Within r2SCAN, harmonic, Ba2GaSn3 (space group P3m1) (element: Ga) is found to have a root-mean-square displacement of Ga along one axis at 298 K by r2SCAN of 0.149 Å.